Formula  Symmetry  Functional  Result
Ba₂SrCaTi₄O₁₂  #139  SevenNet-0 (machine-learned potential)  conventional cell volume (40 atoms) 503.1 Å³; volume per atom 12.58 Å³
AuS (gold sulfide)  #186  MACE-MPA-0 (machine-learned potential)  conventional cell volume 92.05 Å³; number of atoms in the cell 4